DFT results

chalcopyrite SnZnAs<sub>2</sub> (space group I-42d) | revPBE | unit-cell volume: 430.4 Å³ | number of atoms in the cell: 16
NiTa<sub>2</sub>P (space group Amm2) | r2SCAN | unit cell volume (8 atoms): 114.0 Å³ | volume per atom: 14.25 Å³
Pt<sub>2</sub>MgGd (space group P6<sub>3</sub>/mmc) | PBE | unit cell volume (8 atoms): 160.7 Å³
RuLaGeSi (space group P2<sub>1</sub>/m) | PBEsol | unit cell volume: 154.0 Å³ | number of atoms in the cell: 8
Bi<sub>2</sub>InZn<sub>2</sub> (space group I4/mmm) | HSE06 | unit-cell volume: 270.2 Å³ | number of atoms in the cell: 10 | volume per atom: 27.02 Å³
W4TiC5 (space group Amm2) | LDA | volume of the unit cell (20 atoms): 204.0 Å³
TiAgAl (space group Imma) | r2SCAN | unit-cell volume: 201.1 Å³ | number of atoms in the cell: 12
Fe<sub>5</sub>Mn<sub>3</sub>VMg<sub>6</sub>H<sub>30</sub> (space group P1) | r2SCAN | unit cell volume (Z = 1): 320.9 Å³
Ag<sub>8</sub>Cd<sub>3</sub>Ge<sub>4</sub>WTe<sub>12</sub>Se<sub>4</sub> (space group Cm) | r2SCAN+rVV10 | unit cell volume (64 atoms): 1936 Å³
CuKSe (space group P4/nmm) | HSE06 | unit-cell volume (Z = 2): 139.9 Å³ | volume per atom: 23.31 Å³
ordered Mg<sub>0.5</sub>Zn<sub>0.5</sub>S (space group P-4m2) | PET-MAD-S 1.6 (machine-learned potential) | unit-cell volume: 84.29 Å³ | number of atoms in the cell: 4 | volume per atom: 21.07 Å³
LaSn2TaO6 (space group Fm-3m) | r2SCAN | unit cell volume: 636.7 Å³ | number of formula units Z: 4
BiPd<sub>6</sub>Ba<sub>2</sub> (space group C2/m) | r2SCAN | cell volume (18 atoms): 396.4 Å³
Pa<sub>2</sub>Y<sub>2</sub>Se<sub>7</sub> (space group Imm2) | r2SCAN | unit cell volume (Z = 2): 540.3 Å³
B2 SrSe | PET-OMat-S+D3(BJ) (machine-learned potential) | cell volume V: 53.54 Å³ | number of formula units Z: 1 | volume per atom: 26.77 Å³
In<sub>2</sub>CaSiGe (space group C2/m) | r2SCAN | unit cell volume: 494.5 Å³ | number of formula units Z: 4
InZnTi<sub>4</sub>O<sub>2</sub> (space group P-6m2) | vdW-DF3-opt1 | volume of the unit cell (8 atoms): 107.2 Å³
CoP<sub>6</sub>Te<sub>2</sub> (space group P-62m) | LDA | cell volume V (Z = 1): 169.8 Å³
Al<sub>5</sub>ZnSc<sub>6</sub> (space group Cmmm) | PET-OMat-S (machine-learned potential) | cell volume V: 462.4 Å³ | number of atoms in the cell: 24
Bi<sub>2</sub>MgTe<sub>4</sub> (space group R-3m) | GFN1-xTB (tight binding) | unit cell volume (hexagonal axes): 571.0 Å³ | number of atoms in the cell: 21
AgZr<sub>2</sub> (space group I4/mmm) | PET-MAD-S 1.6 (machine-learned potential) | cell volume (6 atoms): 128.4 Å³
Sr2Y2Se5 (space group P21/m) | r2SCAN | unit cell volume: 2064 Å³ | number of atoms in the cell: 72
FeScSi (space group Pnma) | r2SCAN | unit-cell volume: 184.6 Å³ | number of formula units Z: 4
antiperovskite TlSc<sub>3</sub>C | SCAN | unit cell volume: 92.35 Å³ | number of formula units Z: 1